DFT results

DFT-PBEsol predicts that Cd₆SeTe₅ (R3) has a lowest optical phonon at the zone centre (negative if imaginary) of 27.85 cm⁻¹.
DFT-r2SCAN gives antiferrodistortive SrTiO₃ (strained +3.6% in shear between [110] and [001]) (remark: doubtful: two programs disagree under PBEsol) a lowest optical phonon at the zone centre (negative if imaginary) of -111.3 cm⁻¹.
DFT-r2SCAN predicts that EuCu2Sn2 (C2/m) (on the lattice of CaCu2Sn2) has a lowest optical phonon at the zone centre (negative if imaginary) of 83.56 cm⁻¹.
DFT-r2SCAN gives Ag₂Ga₂STe₃ (C2) (at a pressure of 1.5 GPa) a lowest optical phonon at the zone centre (negative if imaginary) of 22.68 cm⁻¹.
DFT-PBEsol predicts that La₃Bi₆SbAs₂ (C2/m) (+0.5% (010) biaxial strain) has a lowest optical phonon at the zone centre (negative if imaginary) of 25.55 cm⁻¹.
rVV10 predicts that H₃SBr (R3m) (under uniaxial strain of -3% in the [11̄00] direction) (remark: doubtful: it relaxed to a cell whose proportions differ from the given one's by over 8%) has a lowest optical phonon at the zone centre (negative if imaginary) of 120.9 cm⁻¹.
PET-OMAD-S (machine-learned potential) gives Zr2InAl (P4/mmm) a lowest optical phonon at the zone centre (negative if imaginary) of 101.4 cm⁻¹.
DFT-r2SCAN predicts that LaAl₂GaN₄ (Pmm2) has a lowest optical phonon at the zone centre (negative if imaginary) of 108.2 cm⁻¹, a mean electronic relative permittivity of 6.143 and a long-wavelength refractive index (mean over directions) of 2.478.
DFT (LDA) predicts that SnGe₄Si (Imm2) (at a pressure of 4.5 GPa) has a lowest optical phonon at the zone centre (negative if imaginary) of 57.96 cm⁻¹.
PET-OMAD-S (machine-learned potential) predicts that Ir₂CuZn₃ (Cmmm) (at the lattice parameters of Ir₂AuZn₃) has a lowest optical phonon at the zone centre (negative if imaginary) of 50.19 cm⁻¹.
r2SCAN+D3(BJ) predicts that Rb2GaScO4 (P2/m) (on the lattice of K2GaScO4) has a lowest optical phonon at the zone centre (negative if imaginary) of 109.5 cm⁻¹, a mean electronic relative permittivity of 3.813 and a long-wavelength refractive index (mean over directions) of 1.953.
PET-OMat-S (machine-learned potential) predicts that In₄GeS₃ (I4/mmm) (under uniaxial strain of -1% in the [100] direction) has a lowest optical phonon at the zone centre (negative if imaginary) of 30.39 cm⁻¹.
DFT-PBEsol gives Ca2SnTe3 (Immm) a lowest optical phonon at the zone centre (negative if imaginary) of 51.38 cm⁻¹.
DFT-PBEsol gives ordered ScTe₀.₅S₀.₅ (P6₃/mmc) a lowest optical phonon at the zone centre (negative if imaginary) of 84.31 cm⁻¹, a resistivity from phonons at 300 K (in the basal plane) of 23.65 μΩ cm, a resistivity from phonons at 300 K (along c) of 46.52 μΩ cm, an electron-phonon coupling constant λ of 0.124 and an electrons' mean free path at 300 K of 16.94 nm.
DFT-PBEsol predicts that VMnAl₂ (F4̄3m) has a lowest optical phonon at the zone centre (negative if imaginary) of 212.1 cm⁻¹.
DFT-PBEsol gives MgRuO₄ (Pnc2) (+0.8% (001) biaxial strain) a lowest optical phonon at the zone centre (negative if imaginary) of 156.8 cm⁻¹.
r2SCAN+D3(BJ) predicts that HfZr4S3Se7 (P3m1) (+3% uniaxial strain along [11-20]) has a lowest optical phonon at the zone centre (negative if imaginary) of 12.94 cm⁻¹.
DFT-PBEsol gives Na2WO4 (I-42m) a lowest optical phonon at the zone centre (negative if imaginary) of 114.2 cm⁻¹.
MACE-MPA-0 (machine-learned potential) gives ordered Cd₀.₄Zn₀.₆Te (I4̄m2) a lowest optical phonon at the zone centre (negative if imaginary) of 30.27 cm⁻¹.
DFT-PBEsol gives Li₂MgCdBiSb (Pmm2) (strained +3.6% in shear between [001] and [100]) a lowest optical phonon at the zone centre (negative if imaginary) of 44.76 cm⁻¹.
DFT-PBEsol gives Cu2TlBSe4 (I-4) a lowest optical phonon at the zone centre (negative if imaginary) of 51.12 cm⁻¹.
SevenNet-l3i5 (machine-learned potential) predicts that Mg8S3O2SeTe2 (Pmm2) (remark: doubtful: it relaxed to a cell whose proportions differ from the given one's by over 8%) has a lowest optical phonon at the zone centre (negative if imaginary) of -28.19 cm⁻¹.
EAM (force field) gives D019 WCo₃ (P6₃/mmc) (-1% (0001) biaxial strain) a lowest optical phonon at the zone centre (negative if imaginary) of -88.35 cm⁻¹.
DFT-r2SCAN predicts that RbBrCl₂ (R3̄m) has a lowest optical phonon at the zone centre (negative if imaginary) of 60.75 cm⁻¹.
SevenNet-0 (machine-learned potential) gives Al₃Ga₃N₅As (P3m1) a lowest optical phonon at the zone centre (negative if imaginary) of 36.59 cm⁻¹.
DFT-HSE06 gives BaThF6 (Fm-3m) a lowest optical phonon at the zone centre (negative if imaginary) of 33.87 cm⁻¹.
PET-OMat-S (machine-learned potential) predicts that TaNb4VC3 (P3m1) has a lowest optical phonon at the zone centre (negative if imaginary) of 49.83 cm⁻¹.
DFT-PBEsol predicts that SrBePH (P3m1) has a lowest optical phonon at the zone centre (negative if imaginary) of 195.6 cm⁻¹, a mean electronic relative permittivity of 8.640, a long-wavelength refractive index (mean over directions) of 2.939 and a birefringence (extraordinary less ordinary index) of -0.122.
SevenNet-0 (machine-learned potential) gives SrSn₂ (I4₁/amd) a lowest optical phonon at the zone centre (negative if imaginary) of -42.88 cm⁻¹.
HSE12s gives BaLaZn₄ (P6/mmm) a lowest optical phonon at the zone centre (negative if imaginary) of 41.00 cm⁻¹.
DFT-r2SCAN gives Pt₃ZnO₆ (Cmmm) a lowest optical phonon at the zone centre (negative if imaginary) of 99.94 cm⁻¹, a mean lattice thermal conductivity at 300 K of 23.19 W/(m K) and a mean lattice thermal conductivity at 300 K with a single isotope of each element of 23.62 W/(m K).
DFT-PBEsol predicts that Ge₅Si₂C (P3m1) (under uniaxial strain of +0.75% in the [112̄0] direction) has a lowest optical phonon at the zone centre (negative if imaginary) of 57.37 cm⁻¹.